ferrous orthosilicate spinel by DFT (PBEsol) -> unit cell volume 548.4 Å³, number of formula units Z 8